Calculated properties

| Compound | Space group | Functional | Remark | Result |
|---|---|---|---|---|
| Ag2HgSiS4 | I-42m | DFT (r2SCAN) | - | unit-cell volume (16 atoms) 358.2 Å³; volume per atom 22.39 Å³ |
| RbCoCrF6 | P312 | DFT (PBEsol) | - | unit cell volume (Z = 1) 145.0 Å³; volume per atom 16.12 Å³ |
| CoSi2WZr | I-4m2, #119 | MACE-MPA-0 (machine-learned potential) | - | unit cell volume 154.1 Å³; number of formula units Z 2 |
| MgNi | P4/mmm, #123 | hybrid DFT (HSE06) | - | unit cell volume 27.43 Å³; number of formula units Z 1 |
| BiCdClO2 | P21/m, #11 | B3LYP | it relaxed far from the starting structure | volume of the unit cell 215.9 Å³; number of formula units Z 2 |
| MgSe2Zn | Cm, #8 | r2SCAN+rVV10 | - | cell volume 387.0 Å³; number of formula units Z 4 |
| Rb2CdZn2S4 | C2/m | DFT (r2SCAN) | - | unit cell volume 440.0 Å³; number of atoms in the cell 18 |
| In3Pt2Ti3 | P-62m, #189 | DFT (r2SCAN) | - | cell volume V (8 atoms) 144.7 Å³ |